Calculated properties

crystal  space group  theory  result
MgZnIn  No. 194  DFT-r2SCAN  energy above hull 93 meV/atom; cohesive energy 1.90 eV/atom; states at Fermi level 0.33 per eV per atom; unenhanced Sommerfeld coefficient 2.31 mJ/(mol K²); density 5.63 g/cm³
LaMg9Pt2  I41/amd  DFT-r2SCAN  energy above hull 44 meV/atom; cohesive energy 2.98 eV/atom; states at Fermi level 0.58 per eV per atom; unenhanced Sommerfeld coefficient 16.4 mJ/(mol K²); density 4.87 g/cm³; formation energy with spin-orbit coupling -0.415 eV/atom
La2ScTiO6  P21/c  r2SCAN+U  isochoric heat capacity (50 K) 33 J/(mol K); isochoric heat capacity (100 K) 87 J/(mol K); isochoric heat capacity (200 K) 167 J/(mol K); isochoric heat capacity (298 K) 203 J/(mol K); isochoric heat capacity (600 K) 236 J/(mol K); isochoric heat capacity (1000 K) 244 J/(mol K)
MgP2  No. 64  DFT-r2SCAN  vibrational entropy (50 K) 3.9 J/(mol K); vibrational entropy (100 K) 18.3 J/(mol K); vibrational entropy (200 K) 49.5 J/(mol K); vibrational entropy (298 K) 73.8 J/(mol K); vibrational entropy (600 K) 122.1 J/(mol K); vibrational entropy (1000 K) 159.6 J/(mol K)